## LiO3P in Aem2, #39
r2SCAN results
conventional cell volume (Z = 4): 237.6 Å³

## zinc-blende Si0.5Ge0.5
r2SCAN results
unit cell volume: 170.4 Å³
number of atoms in the cell: 8

## F5MnRb in P4/mmm, #123
r2SCAN+U results
unit cell volume (Z = 1): 117.2 Å³

## H3KNa2 in Immm, #71
LDA results
cell volume V (Z = 2): 191.0 Å³

## GeN2OSi in P2_1, #4
LDA results
volume of the unit cell (Z = 2): 126.1 Å³
volume per atom: 12.61 Å³

## Ca2Pd6Si in R-3m, #166
r2SCAN results
unit cell volume (hexagonal axes, Z = 3): 471.4 Å³

## Ag3Cr4S8 in R3m
r2SCAN results
unit cell volume (hexagonal axes, 45 atoms): 851.0 Å³

## rock-salt VC in Fm-3m
PET-MAD-S 1.6 (machine-learned potential) results
volume of the conventional unit cell (Z = 4): 71.19 Å³
volume per atom: 8.898 Å³

## In6N5As in Cm
PBE results
unit cell volume: 430.4 Å³
number of formula units Z: 2

## F6MoNaRb2 in Fm-3m, #225
r2SCAN+U results
unit cell volume: 640.0 Å³
number of atoms in the cell: 40

## AlNa3O3 in C2/m, #12
r2SCAN results
unit cell volume (28 atoms): 360.6 Å³

## AlOs2Ta in P4/mmm, #123
r2SCAN results
volume of the unit cell (Z = 3): 177.6 Å³

## Sb2SeTe2 in R3m
PBE+D3(BJ) results
conventional cell volume (hexagonal axes, Z = 3): 443.0 Å³

## CaPPt3 in P4mm, #99
vdW-DF2 results
volume of the unit cell (5 atoms): 98.36 Å³
volume per atom: 19.67 Å³

## CuCAsS in R3m
HSE06 results
cell volume (hexagonal axes, Z = 3): 258.4 Å³

## Al3InN3P in Pm, #6
PBEsol results
conventional cell volume (8 atoms): 109.5 Å³

## Ni3Pd5Sc16 in R3m, #160
r2SCAN results
cell volume V (hexagonal axes, 72 atoms): 1400 Å³
volume per atom: 19.44 Å³

## ZrSi4C3Ge2 in P3m1
MACE-MPA-0 (machine-learned potential) results
unit cell volume (10 atoms): 144.5 Å³
volume per atom: 14.45 Å³

## SeTe5Zn6 in P3m1, #156
PBEsol results
volume of the conventional unit cell: 323.7 Å³
number of atoms in the cell: 12

## GeHf3 in P4_2/n, #86
r2SCAN results
cell volume (32 atoms): 647.7 Å³

## Ag2Nb3S6Te in Amm2, #38
PBEsol results
cell volume: 452.6 Å³
number of formula units Z: 2

## InMgRh2 in P4/mmm, #123
r2SCAN results
conventional cell volume (4 atoms): 62.37 Å³

## C5Ta2Zr3 in C2/m, #12
PBEsol results
unit cell volume: 238.3 Å³
number of formula units Z: 2
volume per atom: 11.92 Å³

## MnNiSi in Pnma, #62
r2SCAN results
conventional cell volume (Z = 4): 143.6 Å³

## CrO3Sm in Pnma, #62
r2SCAN+U results
volume of the conventional unit cell (20 atoms): 226.4 Å³

## CsTlHfF6 in P3m1
PBEsol results
unit cell volume: 164.1 Å³
number of atoms in the cell: 9
volume per atom: 18.23 Å³

## AuCuSn2 in Pnnm, #58
PET-OMat-S (machine-learned potential) results
volume of the conventional unit cell: 174.1 Å³
number of atoms in the cell: 8

## Cs2F6InLi in P-3m1, #164
r2SCAN results
unit cell volume (Z = 1): 183.8 Å³

## Ir6NbTi in P4/mmm, #123
r2SCAN results
unit cell volume: 116.4 Å³
number of formula units Z: 1

## Ge5SiW3 in C2, #5
PBEsol results
cell volume V (Z = 2): 263.7 Å³

## AlN2Sc in P6_3mc, #186
HSE06 results
cell volume V: 90.16 Å³
number of formula units Z: 2
volume per atom: 11.27 Å³

## C in Fd-3m
r2SCAN results
unit-cell volume: 45.00 Å³
number of atoms in the cell: 8